Simulation summary

formula	symmetry	theory	remark	result
MnNiO₆Sc₂	#14	r²SCAN+U	-	unit cell volume 197.2 Å³; number of atoms in the cell 20
Hf2TaMoS4Se4	C2/m	HSE06+D3(BJ)	not the ground state	unit cell volume 506.2 Å³; number of formula units Z 2